DFT results

formula  space group  theory  result
TlCrS2  R-3m  r2SCANh  unit cell volume (hexagonal axes, Z = 3) 249.1 Å³; volume per atom 20.76 Å³
ZnCuPt₂  R3̄m  MACE-MPA-0 (machine-learned potential)  unit cell volume (hexagonal axes) 173.4 Å³; number of atoms in the cell 12